First-principles data

NiCuF6 (R-3) / vdW-DF-cx / net magnetic moment: 0.00 μB/formula unit
Y2Ni2Ga (Immm) / r²SCAN / net magnetic moment: 0.00 μB/formula unit
Al$_{4}$WLi$_{3}$ (Im$\bar{3}$m, No. 229) / r²SCAN / net magnetic moment: 0.00 μB/formula unit
BiTlF$_{4}$ (Pmn2$_{1}$, No. 31) / r²SCAN / net magnetic moment: 0.00 μB/formula unit
VO2 (Fm-3m) / GGA-PBEsol (remark: another spin order may be lower) / net magnetic moment: 1.00 μB/formula unit
WSnF$_{5}$ (C2/c, No. 15) / r2SCAN+U / net magnetic moment: 0.00 μB/formula unit
CoMnAs$_{4}$ (P2/m, No. 10) / GGA-PBEsol (remark: another spin order may be lower) / net magnetic moment: 0.83 μB/formula unit
2H-niobium(IV) telluride / rev-vdW-DF2 / net magnetic moment: 0.00 μB/formula unit